| Formula | Symmetry | Method | Result |
|---|---|---|---|
| TlPdY | P6̄2m | GGA-PBE | density 9.77 g/cm³; energy above competing phases 0 meV/atom; cohesive energy 3.96 eV/atom; states at Fermi level 0.86 per eV per atom |
| Be₂PN₃ | C222₁ | r²SCAN | volume 7.8 Å³ per atom |